Computed values

r2SCAN+SOC run on tetragonal AgMg₂GaSe₄ [I4̄2m, no. 121], mobile electrons finished: S at carrier concentration 1e+18 cm⁻³ and T = 300 K = -274 μV/K, S at carrier concentration 1e+19 cm⁻³ and T = 300 K = -108 μV/K, S at carrier concentration 1e+20 cm⁻³ and T = 300 K = -28 μV/K
r2SCAN+U+rVV10 run on monoclinic CrRe₂O₈ [C2/m, no. 12] finished: average volume per atom = 13 Å³/atom
r2SCAN+rVV10 run on La3MnAlSe7 [P63], at 300 K finished: intragranular κ_lat along the a axis (grain size 100 nm) = 0.77 W m-1 K-1, b-axis lattice thermal conductivity of a single 100 nm grain = 0.77 W m-1 K-1, lattice thermal conductivity along the c axis within a single 100 nm grain = 1.2 W m-1 K-1
r2SCAN with HSE06 band edges run on SrMgP3O2N5 [P21/c], Mg on Sr's site, in the growth that favours it most finished: formation energy (charge 0, Fermi level at VBM) = 1.08 eV, formation energy (charge -1, Fermi level at VBM) = 6.11 eV, formation energy (charge -2, Fermi level at VBM) = 11.88 eV